First-principles data

crystal & space group & theory & result \\
\hline
MgCrSe$_{2}$ & P4/mmm, no. 123 & DFT-r2SCAN & unit cell volume 78.52 Å³; number of atoms in the cell 4 \\
Na$_{2}$PtS$_{2}$ & Cmc2$_{1}$, no. 36 & HSE06+D3 & unit cell volume 372.4 Å³; number of formula units Z 4 \\
Ba$_{2}$HfSe$_{4}$ & I4/mmm, no. 139 & DFT-HSE06 & volume of the conventional unit cell (14 atoms) 433.5 Å³ \\
fluorite-type PtGa$_{2}$ & - & optB86b-vdW & volume of the conventional unit cell (Z = 4) 212.0 Å³; volume per atom 17.66 Å³ \\
CdZn$_{4}$O$_{5}$ & Cm, no. 8 & SevenNet-0 (machine-learned potential) & conventional cell volume 264.4 Å³; number of formula units Z 2 \\
NaLiCa2H2Si2O8 & P1 & MACE-MPA-0+D3(BJ) (machine-learned potential) & unit cell volume 181.2 Å³; number of formula units Z 1 \\
half-Heusler TaFeSb & F-43m & DFT-PBEsol & cell volume 204.1 Å³; number of formula units Z 4 \\
ferroelectric orthorhombic zirconium dioxide & - & rigid-ion Morse (force field) & unit cell volume (12 atoms) 137.0 Å³; volume per atom 11.41 Å³ \\
Mg$_{6}$ScHf$_{5}$N$_{12}$ & F222, no. 22 & DFT-r2SCAN & cell volume (Z = 4) 1067 Å³; volume per atom 11.11 Å³ \\
Ti2Pt & I4/mmm & HSE03 & unit cell volume (Z = 2) 94.72 Å³ \\
GeC (germanium carbide) & Imm2, no. 44 & rev-vdW-DF2 & volume of the unit cell (12 atoms) 170.4 Å³ \\
BaSrGeAs$_{2}$ & P2$_{1}$, no. 4 & PET-OMAD-S (machine-learned potential) & volume of the conventional unit cell 576.0 Å³; number of formula units Z 4; volume per atom 28.80 Å³ \\